IrCoTiGe (I$\bar{4}$m2, no. 119) by DFT (r2SCAN) -> density of states at the Fermi energy 0.15 per eV per atom
InAu$_2$Ca (P6$_3$/mmc, no. 194) by DFT (r2SCAN) -> density of states at the Fermi energy 0.37 per eV per atom
Sr2Mg5Ga3 (Cmc21) by DFT (r2SCAN) -> density of states at the Fermi energy 0.41 per eV per atom
Rh$_3$Mn$_5$ (Cmmm, no. 65) by DFT (r2SCAN) -> density of states at the Fermi energy 0.39 per eV per atom